First-principles data

formula, symmetry, system, theory, remark, result
CaPbZr2O6, Pmc21, -, "r2SCAN with the gap of HSE06, with independent particles", -, film's extinction coefficient k at 532 nm 0.00; film's refractive index n at 532 nm 2.27
BaFe8In4V2O24, P-3m1, -, r2SCAN+U, -, formation energy -2.0 eV/atom
FeCo7, Fm-3m, "paired Co-on-Fe and Fe-on-Co antisites, charge: 0", r2SCAN meta-GGA, -, energy to exchange two nearby atoms 0.05 eV
trigonal MgBr2(0001)/monoclinic Bi2Se3O10(110), -, -, r2SCAN+rVV10, -, work of separation 0.14 J/m²; shortest distance across 3.14 Å; interface dipole -0.03 eV
BaGaAlTe4, P4/nbm, "Al antisite on the Ga site, in the growth environment that most promotes this defect", r2SCAN+rVV10 with HSE06 band edges, -, formation energy with Fermi level in mid gap 0.00 eV
VCoIr6, P4/mmm, -, r2SCAN meta-GGA, -, states at Fermi level with spin-orbit coupling 0.83 per eV per atom; cohesive energy with spin-orbit coupling 6.20 eV/atom
CdSb2, I4122, electrons, HSE06 with spin–orbit coupling, -, Seebeck coefficient at 600 K (doping 1e+18 per cm³) -286 μV/K; Seebeck coefficient at 600 K (doping 1e+19 per cm³) -193 μV/K; Seebeck coefficient at 600 K (doping 1e+20 per cm³) -75 μV/K
LaPtCl, R-3m, -, r2SCAN+rVV10, -, distance to the next valence band 0.46 eV
YbRh3C, Pm-3m, -, r2SCAN meta-GGA, -, density 11.6 g/cm³
Nb3S4, C2/m, -, r2SCAN meta-GGA, -, elastic constant (C44) 67.9 GPa; elastic constant (C55) 75.7 GPa; elastic constant (C66) 64.2 GPa; elastic constant (C15) -5.8 GPa; elastic constant (C25) 15.0 GPa; elastic constant (C35) 23.0 GPa
Rb2NaRhF6, Fm-3m, electrons, HSE06 with spin–orbit coupling, -, Seebeck coefficient at 600 K (doping 1e+18 per cm³) -757 μV/K; Seebeck coefficient at 600 K (doping 1e+19 per cm³) -558 μV/K; Seebeck coefficient at 600 K (doping 1e+20 per cm³) -361 μV/K; Seebeck coefficient at 600 K (doping 1e+21 per cm³) -169 μV/K
Sr3AlAs3, Cmce, As antisite on the Al site, DD-RSH-CAM, -, transition level above valence band (+2/+1) 0.59 eV; transition level below conduction band (+2/+1) 1.15 eV; transition level above valence band (+1/0) 0.83 eV; transition level below conduction band (+1/0) 0.91 eV; transition level above valence band (0/-1) 1.37 eV; transition level below conduction band (0/-1) 0.37 eV
ZrTi6Mo2, P-3m1, -, r2SCAN with spin–orbit coupling, -, spin magnetisation 0.12 T
ScPtP, Pnma, hole-type charge carriers, r2SCAN with spin–orbit coupling, "The undoped crystal's own electrons and holes change the coefficient by 10 μV/K or more up to 10²⁰ per cm³ at 300 K, up to 10²¹ at 600 K and up to 10²¹ at 900 K, and the second set's often at heavier doping and lower temperature too. Those values, of which some even have their sign reversed, hang on the overlap, and on giving electrons and holes the same relaxation time. r2SCAN can close a real gap. HSE06 gives these bands no gap", Seebeck coefficient at 900 K (doping 1e+18 per cm³) -15 μV/K; Seebeck coefficient at 900 K (doping 1e+19 per cm³) -14 μV/K; Seebeck coefficient at 900 K (doping 1e+20 per cm³) -2 μV/K; Seebeck coefficient at 900 K (doping 1e+21 per cm³) 64 μV/K
TaCuSi2, P4/nmm, -, r2SCAN meta-GGA, -, lowest optical phonon at the zone centre (negative if imaginary) 108.7 cm⁻¹
Hf2Mn4Al3, P-3m1, nonmagnetic calculation, DFT-LDA, doubtful: it includes the strain energy of another functional's geometry, energy relative to the ferromagnetic start 52.36 meV per Mn atom